Calculated properties

When C14H16N2S4 in C2/c is calculated with r²SCAN+rVV10, the G-modulus is 5.6 GPa, the tensile modulus is 14.5 GPa, the lateral contraction ratio ν is 0.30, the mass per unit volume is 1.54 g/cm^3, the bulk modulus is 11.9 GPa and the universal anisotropy factor A_U is 2.2.
When ordered Mg0.25Hg0.75Te in P-43m is calculated with r2SCAN, the G-modulus is 14 GPa and the tensile modulus is 37 GPa.
We ran r2SCAN on AgPd2Sb2 in C2/m and found that its G-modulus is 25.3 GPa, its tensile modulus is 70.1 GPa, its lateral contraction ratio ν is 0.39, its mass per unit volume is 9.19 g/cm^3, its bulk modulus is 100 GPa and its universal anisotropy factor A_U is 0.70.
When Rh2BaGeAs in I4mm is calculated with r2SCAN, the G-modulus is 41.6 GPa, the tensile modulus is 106 GPa, the lateral contraction ratio ν is 0.27, the mass per unit volume is 7.53 g/cm^3, the bulk modulus is 75.2 GPa and the universal anisotropy factor A_U is 0.74.
We ran r2SCAN on MnNa2GeO4 in Pc and found that its G-modulus is 25 GPa and its tensile modulus is 69 GPa.
We ran r2SCAN on Al6ZnRu5 in Immm and found that its G-modulus is 113 GPa, its tensile modulus is 284 GPa, its lateral contraction ratio ν is 0.26, its mass per unit volume is 7.57 g/cm^3, its bulk modulus is 197 GPa and its universal anisotropy factor A_U is 0.13.
We ran r2SCAN on Zn6Ga2Al in P-1 and found that its G-modulus is 20.7 GPa, its tensile modulus is 57.1 GPa, its lateral contraction ratio ν is 0.38, its mass per unit volume is 6.75 g/cm^3, its bulk modulus is 75.6 GPa and its universal anisotropy factor A_U is 6.5.
When Ir2TiAl in P4/mmm is calculated with r2SCAN, the G-modulus is 118 GPa, the tensile modulus is 306 GPa, the lateral contraction ratio ν is 0.29, the mass per unit volume is 13.4 g/cm^3, the bulk modulus is 247 GPa and the universal anisotropy factor A_U is 0.25.
We ran r2SCAN on AlIn2Pt9 in P4/mmm and found that its G-modulus is 73.2 GPa, its tensile modulus is 198 GPa, its lateral contraction ratio ν is 0.35, its mass per unit volume is 17.7 g/cm^3, its bulk modulus is 227 GPa and its universal anisotropy factor A_U is 0.35.
When Al3Ni20B6 in Fm-3m is calculated with r2SCAN, the G-modulus is 100 GPa and the tensile modulus is 263 GPa.
When CoCa2Si2O7 in P-42_1m is calculated with r²SCAN+U, the G-modulus is 34.2 GPa, the tensile modulus is 91.7 GPa, the lateral contraction ratio ν is 0.34, the mass per unit volume is 3.33 g/cm^3, the bulk modulus is 96.6 GPa and the universal anisotropy factor A_U is 0.88.
When ZrCa2O4 in Pmc2_1 is calculated with r2SCAN, the G-modulus is 64 GPa and the tensile modulus is 164 GPa.
We ran r2SCAN on Pt5NiCo4 in P4/mmm and found that its G-modulus is 97.5 GPa, its tensile modulus is 256 GPa, its lateral contraction ratio ν is 0.31, its mass per unit volume is 15.9 g/cm^3, its bulk modulus is 227 GPa and its universal anisotropy factor A_U is 1.4.
When CuAsTe in Pnma is calculated with r2SCAN, the G-modulus is 23.1 GPa, the tensile modulus is 61.5 GPa, the lateral contraction ratio ν is 0.33, the mass per unit volume is 5.96 g/cm^3, the bulk modulus is 60.1 GPa and the universal anisotropy factor A_U is 0.91.
We ran r2SCAN on cristobalite-type BAsO4 and found that its G-modulus is 47 GPa and its tensile modulus is 111 GPa.
When Co2Ca5N6 in C2/c is calculated with r2SCAN, the G-modulus is 49.4 GPa, the tensile modulus is 127 GPa, the lateral contraction ratio ν is 0.28, the mass per unit volume is 3.58 g/cm^3, the bulk modulus is 96.2 GPa and the universal anisotropy factor A_U is 0.43.